Formula	Symmetry	Functional	Remark	Result
scandium rhodium silicide (Sc3RhSi3)	#12	DFT-r2SCAN	-	conventional cell volume 485.5 Å³; number of atoms in the cell 28
W3SnS4Se4	#25	GFN1-xTB (tight binding)	doubtful: it relaxed to a cell whose proportions differ from the given one's by over 8%	conventional cell volume (Z = 1) 222.1 Å³
sodium lithium tantalum oxide (NaLiTa2O6)	#155	DFT-r2SCAN	-	conventional cell volume (hexagonal axes) 337.8 Å³; number of formula units Z 3; volume per atom 11.26 Å³
monoclinic WO3	P21/c	DFT-PBEsol	-	conventional cell volume 439.8 Å³; number of atoms in the cell 32
Ta5NbSi2	P-4m2	AM05	-	conventional cell volume 129.8 Å³; number of formula units Z 1
HfZrAsN	#160	r2SCAN+SOC	-	conventional cell volume (hexagonal axes, Z = 3) 186.9 Å³
niobium nitride (Nb3N)	#62	PET-MAD-S 1.6 (machine-learned potential)	-	conventional cell volume 243.0 Å³; number of formula units Z 4
intermetallic V5Mo2	#139	DFT-PBEsol	-	conventional cell volume (14 atoms) 189.8 Å³; volume per atom 13.56 Å³
hafnium tantalum titanium nitride (Hf2TaTi3N6)	#155	DFT-PBEsol	-	conventional cell volume (hexagonal axes) 368.0 Å³; number of atoms in the cell 36; volume per atom 10.22 Å³
ZrPt8	C2/m	MACE-MPA-0 (machine-learned potential)	-	conventional cell volume (18 atoms) 290.1 Å³; volume per atom 16.12 Å³
lutetium yttrium magnesium sulfide (LuYMgS4)	#74	DFT-r2SCAN	-	conventional cell volume 673.7 Å³; number of atoms in the cell 28
bct In	-	SevenNet-l3i5 (machine-learned potential)	-	conventional cell volume 55.38 Å³; number of atoms in the cell 2
Sc2SiSe	#166	r2SCAN+SOC	-	conventional cell volume (hexagonal axes) 247.8 Å³; number of atoms in the cell 12
zinc titanium oxide (ZnTiO3)	#36	SevenNet-0+D3(BJ) (machine-learned potential)	-	conventional cell volume (20 atoms) 213.3 Å³
calcium lead telluride (Ca3PbTe4)	#65	r2SCAN+rVV10	-	conventional cell volume 523.4 Å³; number of atoms in the cell 16
Y3Ga5O12	Ia-3d	DFT-PBEsol	-	conventional cell volume 1848 Å³; number of atoms in the cell 160
intermetallic LiZrIrPb	#216	WC	-	conventional cell volume 277.4 Å³; number of atoms in the cell 16; volume per atom 17.34 Å³
cubic perovskite BiAlO3	-	PBE+D3(BJ)	-	conventional cell volume 53.40 Å³; number of formula units Z 1
full-Heusler Co2MnSb	-	SCAN+rVV10	-	conventional cell volume 210.7 Å³; number of formula units Z 4
BaPO3	P321	DFT-r2SCAN	-	conventional cell volume (30 atoms) 522.6 Å³
molybdenum chromium tantalum nitride (Mo2CrTaN4)	#164	r2SCAN+rVV10	-	conventional cell volume 77.41 Å³; number of formula units Z 1
HgSn	Pm-3m	DFT-r2SCAN	doubtful	conventional cell volume 51.58 Å³; number of formula units Z 1
Hf2TiVO8	Cm	DFT-PBEsol	-	conventional cell volume 315.1 Å³; number of atoms in the cell 24; volume per atom 13.13 Å³
Ru3Ir	P63/mmc	DFT-r2SCAN	-	conventional cell volume (Z = 2) 109.2 Å³; volume per atom 13.65 Å³